Simulation summary

Pd3In (Pm-3m) by TPSS → unit cell volume (4 atoms) 63.93 Å³
KNi2Se2 (I4/mmm) by PET-MAD-S 1.6 (machine-learned potential) → unit-cell volume 200.4 Å³, number of formula units Z 2
Sr2SI2 (P-3m1) by DFT (r2SCAN) → unit cell volume (Z = 1) 192.7 Å³
B1 TlCl by HSEsol → unit cell volume 258.5 Å³, number of atoms in the cell 8
GaS (R3m) by DFT (r2SCAN) → unit cell volume (hexagonal axes) 270.6 Å³, number of atoms in the cell 12
Ba2IrZn (R3m) by r2SCAN+rVV10 → cell volume (hexagonal axes, Z = 3) 432.4 Å³
NiCu (P-6m2) by DFT (r2SCAN) → unit-cell volume 21.79 Å³, number of formula units Z 1
PtRe2O6 (P-31m) by DFT (r2SCAN) → conventional cell volume 94.77 Å³, number of formula units Z 1